Calculated properties

Calculations on tetragonal Be2LiBS4 (space group I-42m, #121) with DFT-r2SCAN yield a total magnetic moment per formula unit of 0.00 μB.
With DFT-r2SCAN, we obtain for tetragonal OsTa2B2 (space group P4/mbm, #127) a total magnetic moment per formula unit of 0.00 μB.
Calculations on Sc3Co2Ni (space group P4/mmm) with DFT (LDA) yield a total magnetic moment per formula unit of 0.32 μB.
Calculations on orthorhombic VTiNb2S2O6 (space group Amm2, #38) with DFT-PBEsol (remark: another spin order may be lower) yield a total magnetic moment per formula unit of 1.75 μB.
With DFT-r2SCAN, we obtain for rhombohedral GdNaSSe (space group R3m, #160) (remark: another spin order may be lower) a total magnetic moment per formula unit of 7.0 μB.
Calculations on NiVO(AsO4) (space group C2/c) with r2SCAN+U (remark: the magnetic order is undecided) yield a total magnetic moment per formula unit of 4.0 μB.
With DFT-PBEsol, we obtain for monoclinic Pt6Co2FeMn (space group P21/m, #11) (remark: not the ground state) a total magnetic moment per formula unit of 12.31 μB.
Calculations on tetragonal AlInAg2Se4 (space group I-4, #82) with DFT-HSE06 yield a total magnetic moment per formula unit of 0.00 μB.
Calculations on orthorhombic KAs2BrCl6 (space group Cmc21, #36) with r2SCAN+rVV10 yield a total magnetic moment per formula unit of 0.00 μB.
Calculations on monoclinic BaAs3 (space group C2/m, #12) with r2SCAN+rVV10 yield a total magnetic moment per formula unit of 0.00 μB.
Calculations on orthorhombic NiScB4 (space group Pbam, #55) with DFT-r2SCAN yield a total magnetic moment per formula unit of 0.00 μB.
With r2SCAN+rVV10, we obtain for monoclinic VHf3S8 (space group P2/m, #10) (remark: another spin order may be lower) a total magnetic moment per formula unit of 1.02 μB.
Calculations on BaPr2PdO5 (space group P4/mbm) with DFT-r2SCAN (remark: 4f moments left out) yield a total magnetic moment per formula unit of 0.00 μB.
Calculations on trigonal Ta6InC3Se6 (space group P31m, #157) with DFT-r2SCAN yield a total magnetic moment per formula unit of 0.00 μB.
With DFT (LDA), we obtain for Mn2AlC2 (space group Cmmm) a total magnetic moment per formula unit of 0.00 μB.
With r2SCAN+rVV10, we obtain for orthorhombic PdNa2O2 (space group Immm, #71) a total magnetic moment per formula unit of 0.00 μB.